PBEsol, quasi-harmonic to first order run on tetragonal Tl3Hg4Pd2Pr (space group I-4m2) finished: mean linear thermal expansivity at room temperature calculated with the PBEsol functional = 18.7 ×10⁻⁶ K⁻¹, average Grüneisen parameter at room temperature (PBEsol) = 2.17, (∂P/∂T)_V at room temperature from PBEsol = 3.79 MPa/K
PBEsol, quasi-harmonic to first order run on PrOsC2 (space group Amm2) finished: mean linear thermal expansivity at room temperature calculated with the PBEsol functional = 6.2 ×10⁻⁶ K⁻¹, average linear thermal expansion coefficient from 300 to 1000 K calculated with PBEsol = 6.9 ×10⁻⁶ K⁻¹, average Grüneisen parameter at room temperature (PBEsol) = 1.29
PBEsol, quasi-harmonic to first order run on Y4MgRh6Ge6 (space group Im-3m) finished: mean linear thermal expansivity at room temperature calculated with the PBEsol functional = 10.3 ×10⁻⁶ K⁻¹, average linear thermal expansion coefficient from 300 to 1000 K calculated with PBEsol = 10.8 ×10⁻⁶ K⁻¹, average Grüneisen parameter at room temperature (PBEsol) = 1.67, (∂P/∂T)_V at room temperature from PBEsol = 3.73 MPa/K